DFT results

Formula & Symmetry & Theory & Result \\
\hline
LiGaS2 & P-4m2 & r2SCAN+rVV10 & unit cell volume (Z = 1) 77.88 Å³ \\
Al₂CS & I-42d & r²SCAN & unit cell volume (Z = 4) 242.9 Å³ \\
La₂GeTe₄ & Pnma & r2SCAN+rVV10 & unit cell volume (Z = 4) 954.0 Å³ \\
Al₃NO₃ & R-3m & PET-OMAD-S (machine-learned potential) & unit cell volume (hexagonal axes) 384.9 Å³; number of atoms in the cell 42 \\
Al₇GaP₂As₆ & Pm & r²SCAN & unit cell volume 355.6 Å³; number of formula units Z 1 \\
Al2NP & P3m1 & GGA-PBE & unit cell volume (Z = 1) 60.99 Å³; volume per atom 15.25 Å³ \\
hexagonal tungsten carbide & - & rev-vdW-DF2 & unit cell volume 20.88 Å³; number of formula units Z 1 \\
YScGeSiO7 & P1 & GGA-PBEsol & unit cell volume (11 atoms) 138.4 Å³; volume per atom 12.58 Å³ \\
Al₆N₂P₃As & P3m1 & GGA-PBEsol & unit cell volume 206.7 Å³; number of formula units Z 1; volume per atom 17.23 Å³ \\
Ni₂FeNb & P4/mmm & GGA-PBEsol & unit cell volume 47.29 Å³; number of atoms in the cell 4 \\
EuBi2O4 & R-3m & r2SCAN+rVV10 & unit cell volume (hexagonal axes) 371.3 Å³; number of formula units Z 3; volume per atom 17.68 Å³ \\
PbBa₂Br₃I₃ & P-6 & HSE & unit cell volume 323.4 Å³; number of atoms in the cell 9 \\
TiHf₂N₃ & I4/mmm & r²SCAN & unit cell volume 132.4 Å³; number of atoms in the cell 12; volume per atom 11.03 Å³ \\
Cs₄Li₂PBi & Amm2 & r²SCAN & unit cell volume (Z = 2) 649.2 Å³ \\
GdLiS₂ & R-3m & r²SCAN & unit cell volume (hexagonal axes) 251.3 Å³; number of formula units Z 3 \\
MnBO₃ & R-3 & GGA-PBE & unit cell volume (hexagonal axes) 273.9 Å³; number of atoms in the cell 30; volume per atom 9.130 Å³ \\
InPdMgSb₃ & R3m & r2SCAN+rVV10 & unit cell volume (hexagonal axes) 963.0 Å³; number of atoms in the cell 36 \\
Sn₃MgSc & Pbcm & r²SCAN & unit cell volume 473.2 Å³; number of formula units Z 4; volume per atom 23.66 Å³ \\
Mg₃SiPN₅ & P2₁2₁2₁ & r2SCAN+rVV10 & unit cell volume 429.2 Å³; number of atoms in the cell 40 \\
Al₂Mg & I4₁/amd & r²SCAN & unit cell volume (24 atoms) 428.2 Å³ \\
HgCdCu₄Br₈ & Amm2 & DFT-LDA & unit cell volume (28 atoms) 691.5 Å³ \\
Rb6Ba3P4S16 & P-4 & r2SCAN+rVV10 & unit cell volume (29 atoms) 824.5 Å³ \\
CaZrAsPO8 & Cm & HSE & unit cell volume (24 atoms) 333.2 Å³ \\
Ni₆Lu₂YCa₃ & Cmmm & GGA-PBEsol & unit cell volume (Z = 2) 442.4 Å³ \\